Calculated properties

Q: What does PET-OMat-S (machine-learned potential) give for Ga<sub>4</sub>P<sub>3</sub>As (space group Amm2)?
A: The volume of the unit cell (16 atoms) is 345.0 Å³ and the volume per atom is 21.56 Å³.

Task: estimate the DFT (PBEsol) result for CsSCN (space group Pnma).
Answer: volume of the unit cell (Z = 4) 410.2 Å³ and volume per atom 25.64 Å³